Computed values

[r²SCANh] MgGa2Te4 (I-4): unit-cell volume (14 atoms) = 455.7 Å³
[PBEsol] Sc₂Cd (P6₃/mmc, hexagonal): unit-cell volume (Z = 2) = 132.0 Å³
[PBEsol] Zr2TeSe (Amm2): unit-cell volume (8 atoms) = 169.5 Å³
[r²SCAN+rVV10] CsCr₂OS₂ (Pmma, orthorhombic): unit-cell volume (12 atoms) = 232.7 Å³
[PET-OMat-S (machine-learned potential)] In₄NPAs₂ (Cm, monoclinic): unit-cell volume (Z = 2) = 398.2 Å³, volume per atom = 24.89 Å³
[MACE-MPA-0 (machine-learned potential)] Ti₃NbC₃ (Cmcm, orthorhombic): unit-cell volume (28 atoms) = 327.4 Å³
[r²SCAN+SOC] HfZr₃Ti₂N₆ (P3̄m1, trigonal): unit-cell volume = 133.7 Å³, number of atoms in the cell = 12
[r²SCAN] LiYMgMoN₄ (Pc, monoclinic): unit-cell volume = 218.2 Å³, number of atoms in the cell = 16, volume per atom = 13.64 Å³
[r²SCAN+rVV10] BaIn₂Se (P4/mmm, tetragonal): unit-cell volume (Z = 3) = 382.0 Å³
[GFN1-xTB (tight binding)] ordered In₀.₂₅Ga₀.₇₅As (Amm2, orthorhombic): unit-cell volume (16 atoms) = 389.3 Å³
[LDA] NaCl-type calcium selenide: unit-cell volume (8 atoms) = 196.8 Å³
[PBE] TiTaGe2 (Amm2): unit-cell volume (Z = 2) = 134.9 Å³
[r²SCAN] CoNiCu₂ (Pmm2, orthorhombic): unit-cell volume = 88.41 Å³, number of atoms in the cell = 8
[r²SCAN] CaIr₂Ga₃ (Cmcm, orthorhombic): unit-cell volume (24 atoms) = 428.9 Å³
[PBEsol] Mg2GeO4 (Cmc21): unit-cell volume = 264.5 Å³, number of atoms in the cell = 28
[r²SCAN+rVV10] CsSbO₂ (Pma2, orthorhombic): unit-cell volume (Z = 2) = 192.4 Å³, volume per atom = 24.05 Å³
[OFR2] Cd2Zn4Se3Te3 (P3m1): unit-cell volume (12 atoms) = 323.2 Å³, volume per atom = 26.94 Å³
[PET-MAD-S 1.6 (machine-learned potential)] Ge₄As₂BrI (Cm, monoclinic): unit-cell volume = 399.8 Å³, number of formula units Z = 2
[MACE-MPA-0 (machine-learned potential)] Ba₂LaCu₂VO₈ (P4/mmm, tetragonal): unit-cell volume = 188.2 Å³, number of formula units Z = 1
[SevenNet-l3i5 (machine-learned potential)] MgZn₅Ge₃O₁₂ (P1, triclinic): unit-cell volume = 583.4 Å³, number of atoms in the cell = 42
[PET-OMat-S (machine-learned potential)] Ni₂AuIn₂ (P4/mbm, tetragonal): unit-cell volume = 165.3 Å³, number of atoms in the cell = 10
[MACE-MPA-0 (machine-learned potential)] MnNi₅Cu₆ (Immm, orthorhombic): unit-cell volume = 281.1 Å³, number of formula units Z = 2
[r²SCAN] Ag₂TlBiCl₆ (R3, rhombohedral): unit-cell volume (hexagonal axes) = 850.6 Å³, number of formula units Z = 3
[r²SCAN] Ca₃Pt₄Ge₄ (Immm, orthorhombic): unit-cell volume (Z = 2) = 413.6 Å³